First-principles data

PBEsol predicts that triclinic CuWO4 has a unit-cell volume (12 atoms) of 132.5 Å³. r2SCAN gives V5Zn [Cmmm] a unit cell volume of 159.8 Å³ and a number of formula units Z of 2. BEEF-vdW gives TaTiSi [P4/mbm] a volume of the conventional unit cell (12 atoms) of 189.7 Å³ and a volume per atom of 15.81 Å³. MACE-MPA-0 (machine-learned potential) gives RhIr [P-3m1] a volume of the unit cell (4 atoms) of 57.07 Å³. r2SCAN predicts that V3Rh2Pd3 [Immm] has a unit cell volume (Z = 2) of 227.0 Å³. r2SCAN predicts that Cu3SbTe4 [Fmm2] has a cell volume V (Z = 4) of 892.8 Å³. r2SCAN predicts that Li3AlF6 [R3] has a unit cell volume (hexagonal axes) of 275.7 Å³ and a number of formula units Z of 3. r2SCAN gives MnNiAl2 [I4/mmm] a volume of the conventional unit cell of 101.9 Å³ and a number of formula units Z of 2. MACE-MPA-0 (machine-learned potential) gives Mg3CrO6 [R3] a unit cell volume (hexagonal axes, 30 atoms) of 311.5 Å³ and a volume per atom of 10.38 Å³. PBEsol predicts that W3Ta2TiAl2 [Pm] has a unit cell volume (Z = 1) of 126.7 Å³. r²SCAN+U gives BaTi2O4 [Amm2] a unit cell volume (Z = 18) of 1584 Å³. r²SCAN+U predicts that La2FeMoO6 [P21/c] has a volume of the unit cell of 257.2 Å³ and a number of atoms in the cell of 20. LDA predicts that CdHg2Te3 [P3m1] has a unit cell volume (Z = 1) of 204.6 Å³. r2SCAN gives Ir9CdSn8Bi2 [P-3m1] a unit cell volume (Z = 1) of 413.6 Å³. PBE predicts that Mn4IrSi7 [I-4m2] has a volume of the conventional unit cell (24 atoms) of 299.8 Å³. rev-vdW-DF2 gives Sn2HfTe6 [C2/m] a cell volume V of 586.0 Å³, a number of formula units Z of 2 and a volume per atom of 32.55 Å³. HSE06 predicts that CaHfIrAl [F-43m] has a unit cell volume (16 atoms) of 284.6 Å³. r2SCAN predicts that Ba2CuAmO6 [I4/mmm] has a unit-cell volume (Z = 2) of 288.8 Å³ and a volume per atom of 14.44 Å³. PBEsol gives Zn7S3Te4 [Imm2] a conventional cell volume of 668.8 Å³, a number of atoms in the cell of 28 and a volume per atom of 23.89 Å³. r2SCAN predicts that Li5Ca3GeN5 [P1] has a unit cell volume (Z = 1) of 178.8 Å³. MACE-MPA-0 (machine-learned potential) predicts that Rb4TiSe4 [P-43m] has a cell volume (Z = 1) of 330.9 Å³ and a volume per atom of 36.77 Å³. LDA predicts that IrNi3Si8 [P4/mmm] has a conventional cell volume (Z = 1) of 160.1 Å³. HISS gives B19 TiAu a volume of the unit cell (Z = 2) of 67.99 Å³. LDA gives LaHg2 [P6/mmm] a unit cell volume of 73.59 Å³ and a number of atoms in the cell of 3.